| formula | symmetry | method | result |
|---|---|---|---|
| B2 CoAl | Pm-3m | PBEsol | conventional cell volume 22.49 Å³; number of atoms in the cell 2 |
| Fe3Ge | P6_3/mmc | r2SCAN | cell volume V (Z = 4) 196.5 Å³ |
| Pd3Hf2P3 | Pnma | r2SCAN | volume of the conventional unit cell (32 atoms) 518.4 Å³ |
| Na3Rb2CsAs2 | R-3m | PBEsol | volume of the unit cell (hexagonal axes) 887.8 Å³; number of atoms in the cell 24 |
| CsCdAs | P63/mmc | r2SCAN | unit cell volume 211.4 Å³; number of formula units Z 2 |
| Mo3Ta | P4/mmm | PET-MAD-S 1.6 (machine-learned potential) | conventional cell volume (4 atoms) 64.89 Å³ |
| TcCrSr2O6 | R-3 | r2SCAN+U | volume of the unit cell (hexagonal axes, 30 atoms) 355.5 Å³ |
| TiYO3 | P6_3/mmc | SevenNet-l3i5 (machine-learned potential) | unit cell volume 130.2 Å³; number of formula units Z 2 |
| Al3BN4 | R3m | r2SCAN | cell volume V (hexagonal axes, Z = 3) 224.0 Å³ |
| FeCo2Te4 | C2/m | PET-OMat-S (machine-learned potential) | volume of the conventional unit cell (14 atoms) 276.5 Å³; volume per atom 19.75 Å³ |
| TaRbI6 | R-3 | r2SCAN+rVV10 | volume of the unit cell (hexagonal axes) 961.7 Å³; number of formula units Z 3 |
| SnCa2O4 | Pbam | r2SCAN+rVV10 | conventional cell volume (Z = 2) 180.5 Å³; volume per atom 12.89 Å³ |
| LiEuF4 | I41/a | r2SCAN | unit-cell volume (24 atoms) 299.8 Å³; volume per atom 12.49 Å³ |
| La3SbI3 | I4132 | r2SCAN | unit cell volume 2178 Å³; number of formula units Z 8 |
| BaO4Br2 | Ccce | HSE06+D3 | volume of the conventional unit cell 553.2 Å³; number of formula units Z 4 |
| PbGeSiN4 | Pm | MACE-MPA-0 (machine-learned potential) | unit cell volume (Z = 2) 194.1 Å³ |